Calculated properties

MgAgAu2 (I-4m2) by r2SCAN meta-GGA → ΔH<sub>f</sub> -0.35 eV/atom
CaTiPt2In (I-4m2) by HSE06 hybrid DFT → ΔH<sub>f</sub> -0.79 eV/atom
Ge<sub>5</sub>OSe<sub>4</sub> (P-3) by r²SCAN+rVV10 → ΔH<sub>f</sub> -0.43 eV/atom
HfTa2Nb2 (R-3m) by r2SCAN meta-GGA → ΔH<sub>f</sub> 0.04 eV/atom